Simulation summary

- copper selenophosphate (space group I$\bar{4}$2m, tetragonal), copper-site zinc, Wyckoff position 4d (0, 0.5, 0.25), growth conditions most favorable for the defect: r2SCAN with HSE06 band edges (remark: further charges may be stable) energy of formation for net charge +1 with the electron chemical potential at the VBM 0.26 eV, energy of formation for net charge 0 with the electron chemical potential at the VBM 1.18 eV
- CaMg$_{3}$GeN$_{4}$ (space group Cm, monoclinic), nitrogen-site carbon, 2a position, fractional coordinates 0.14, 0, 0.54, equilibrated with the crystal's decomposition phases: r2SCAN with HSE06 band edges energy of formation for net charge 0 with the electron chemical potential at the VBM 4.33 eV, energy of formation for net charge -1 with the electron chemical potential at the VBM 5.38 eV
- CsPrS$_{2}$ (space group R$\bar{3}$m, rhombohedral), sulfur-site nitrogen, under the most favorable growth conditions for the defect: r2SCAN+rVV10 with HSE06 band edges (remark: further charges may be stable) energy of formation for net charge +2 with the electron chemical potential at the VBM -0.02 eV, energy of formation for net charge +1 with the electron chemical potential at the VBM 1.00 eV, energy of formation for net charge 0 with the electron chemical potential at the VBM 2.11 eV, energy of formation for net charge -1 with the electron chemical potential at the VBM 3.11 eV
- Lu2Ti4O11 (space group C2/c), interstitial Ti, in the growth that favours it most: r2SCAN with HSE06 band edges (remark: further charges may be stable) energy of formation for net charge -2 with the electron chemical potential at the VBM 11.86 eV
- potassium tellurate(IV) (space group P$\bar{3}$, trigonal), potassium-site barium, 1a site, fractional coordinates 0, 0, 0, growth limit where the defect forms most readily: r2SCAN with HSE06 band edges (remark: further charges may be stable) energy of formation for net charge +1 with the electron chemical potential at the VBM -2.30 eV
- orthorhombic stannous sulfide (space group Pnma, orthorhombic), sulfur-site oxygen, under the most favorable growth conditions for the defect: r2SCAN+rVV10 with HSE06 band edges energy of formation for net charge 0 with the electron chemical potential at the VBM 0.73 eV, energy of formation for net charge -1 with the electron chemical potential at the VBM 2.54 eV, energy of formation for net charge -2 with the electron chemical potential at the VBM 3.69 eV
- RbDyS$_{2}$ (space group R$\bar{3}$m, rhombohedral), interstitial rubidium, under the most favorable growth conditions for the defect: r2SCAN+rVV10 with HSE06 band edges energy of formation for net charge +1 with the electron chemical potential at the VBM 0.01 eV, energy of formation for net charge 0 with the electron chemical potential at the VBM 3.14 eV
- 4H-carborundum (space group P6$_{3}$mc, hexagonal), carbon-site cobalt, 2a site, fractional coordinates 0, 0, 0.19, growth limit where the defect forms most readily: r2SCAN with HSE06 band edges energy of formation for net charge +3 with the electron chemical potential at the VBM 2.90 eV, energy of formation for net charge +2 with the electron chemical potential at the VBM 2.82 eV, energy of formation for net charge +1 with the electron chemical potential at the VBM 3.35 eV, energy of formation for net charge 0 with the electron chemical potential at the VBM 5.73 eV, energy of formation for net charge -1 with the electron chemical potential at the VBM 8.34 eV, energy of formation for net charge -2 with the electron chemical potential at the VBM 12.04 eV
- BaCu2GeSe4 (space group P3121), K on Ba's site, in the growth that favours it most: r2SCAN+rVV10 with HSE06 band edges energy of formation for net charge 0 with the electron chemical potential at the VBM 0.69 eV, energy of formation for net charge -1 with the electron chemical potential at the VBM 0.75 eV
- TmAgSe2 (space group P212121), Se vacancy, site 4a at 0.23 0.58 0.73, in the growth that favours it most: r2SCAN with HSE06 band edges (remark: further charges may be stable) energy of formation for net charge +2 with the electron chemical potential at the VBM 1.31 eV, energy of formation for net charge 0 with the electron chemical potential at the VBM 2.47 eV
- BaAgSF (space group P4/nmm, tetragonal), fluorine-site oxygen, under the most favorable growth conditions for the defect: r2SCAN with HSE06 band edges (remark: further charges may be stable) energy of formation for net charge 0 with the electron chemical potential at the VBM 2.03 eV, energy of formation for net charge -1 with the electron chemical potential at the VBM 2.30 eV
- MgZnSe2 (space group Pmn21), Mg vacancy, in the growth that favours it most: r2SCAN+rVV10 with HSE06 band edges energy of formation for net charge +4 with the electron chemical potential at the VBM 2.11 eV, energy of formation for net charge +3 with the electron chemical potential at the VBM 1.42 eV, energy of formation for net charge +2 with the electron chemical potential at the VBM 1.18 eV, energy of formation for net charge 0 with the electron chemical potential at the VBM 2.52 eV, energy of formation for net charge -1 with the electron chemical potential at the VBM 2.99 eV, energy of formation for net charge -2 with the electron chemical potential at the VBM 4.54 eV
- ordered Ga$_{0.25}$Al$_{0.75}$N (space group Cm, monoclinic), aluminum vacancy defect, 2a site, fractional coordinates 0.75, 0, 0.08, growth limit where the defect forms most readily: r2SCAN with HSE06 band edges energy of formation for net charge +3 with the electron chemical potential at the VBM 4.94 eV, energy of formation for net charge -2 with the electron chemical potential at the VBM 11.45 eV, energy of formation for net charge -3 with the electron chemical potential at the VBM 14.53 eV
- monoclinic Cu2MgSiTe3S (space group Cm), Te on the S site, in the growth that favours it most: r2SCAN+rVV10 with HSE06 band edges (remark: Its formation energy is below zero at every Fermi level, so either the crystal takes up this defect in bulk, or a competing phase that would limit it isn't listed) energy of formation for net charge 0 with the electron chemical potential at the VBM -0.33 eV
- SrAgSF (space group P4/nmm), Cl on S's site, in the growth that favours it most: r2SCAN with HSE06 band edges (remark: further charges may be stable; The perfect crystal gains by a distortion that a defect or a carrier set off in another calculation, so it is probably unstable at 0 K, and these numbers are for the undistorted form) energy of formation for net charge -1 with the electron chemical potential at the VBM 3.96 eV
- ordered InAs$_{0.25}$P$_{0.75}$ (space group P$\bar{4}$3m, cubic), phosphorus-site silicon, under the most favorable growth conditions for the defect: r2SCAN+rVV10 with HSE06 band edges energy of formation for net charge +1 with the electron chemical potential at the VBM 1.78 eV, energy of formation for net charge 0 with the electron chemical potential at the VBM 1.44 eV, energy of formation for net charge -1 with the electron chemical potential at the VBM 1.55 eV